Formula; Space group; Functional; F_vib including zero-point energy at 50 K [meV per atom]; F_vib including zero-point energy at 100 K [meV per atom]; F_vib including zero-point energy at 200 K [meV per atom]; F_vib including zero-point energy at 298 K [meV per atom]; F_vib including zero-point energy at 600 K [meV per atom]; F_vib including zero-point energy at 1000 K [meV per atom]
Al2GaInO6; C2/c, No. 15; r²SCAN; 79; 78; 71; 57; -18; -170
OsCeSi; P4/nmm, No. 129; r²SCAN; 34; 30; 11; -19; -151; -386
FeMg2F6; P4_2/mnm, No. 136; r2SCAN+U; 56; 55; 46; 29; -63; -241
CuF3; Im-3, No. 204; r²SCAN; 57; 55; 46; 28; -65; -246